sodium hafnium chloride (NaHf2Cl6) in #162 by DFT-r2SCAN → unit cell volume (Z = 1) 217.6 Å³
MgRuCuSn intermetallic in #216 by BEEF-vdW → unit cell volume (Z = 4) 260.8 Å³
Ba3Ca in P4/mmm by DFT-r2SCAN → volume of the conventional unit cell 240.2 Å³, number of atoms in the cell 4, volume per atom 60.05 Å³
LiScZrO4 in Pnma by DFT-r2SCAN → conventional cell volume 337.7 Å³, number of formula units Z 4, volume per atom 12.06 Å³
calcium palladium germanide (Ca2PdGe3) in #191 by DFT-PBE → unit-cell volume (Z = 2) 268.6 Å³
silver cadmium fluoride (Ag6CdF12) in #148 by DFT-r2SCAN → unit cell volume (hexagonal axes, Z = 3) 848.7 Å³
strontium silver indium germanide (SrAgIn2Ge) in #107 by rev-vdW-DF2 → unit-cell volume (Z = 2) 250.2 Å³
titanium zinc carbide (Ti3Zn3C) in #227 by DFT-r2SCAN → conventional cell volume 1520 Å³, number of atoms in the cell 112, volume per atom 13.57 Å³
ScInN2 in P-3m1 by DFT-PBEsol → volume of the unit cell 142.5 Å³, number of atoms in the cell 12
zirconium titanium nitride (ZrTi3N4) in #123 by GFN1-xTB (tight binding) → unit-cell volume 76.03 Å³, number of formula units Z 1, volume per atom 9.504 Å³
Ti4IrPd intermetallic in #123 by DFT-PBEsol → volume of the unit cell (Z = 1) 91.31 Å³
manganese gallium tin oxide (MnGaSnO5) in #58 by r2SCAN+U → conventional cell volume (32 atoms) 450.2 Å³, volume per atom 14.07 Å³
LaAsO4 in I41/amd by r2SCAN+D3(BJ) → unit cell volume (24 atoms) 356.7 Å³
strontium arsenide (SrAs3) in #12 by r2SCAN+rVV10 → cell volume V 399.8 Å³, number of atoms in the cell 16
face-centered cubic Au by EAM (force field) → cell volume (4 atoms) 71.63 Å³, volume per atom 17.91 Å³
ordered ZnS0.25Te0.75 in #38 by r2SCAN+D3(BJ) → volume of the conventional unit cell 411.9 Å³, number of atoms in the cell 16, volume per atom 25.75 Å³